{"formula": "Sc3ZnAl7Ge", "sg": "No. 63", "xc": "DFT-r2SCAN", "ΔEf [eV/atom]": -0.5}